Simulation summary

tetragonal AgYLaCa (P4mm) / r²SCAN / magnetisation: 0.002 T / spin polarisation at Fermi level: 3 %
hexagonal Fe6Ge2B (P-62m) / r²SCAN / magnetisation: 1.56 T / spin polarisation at Fermi level: -72 %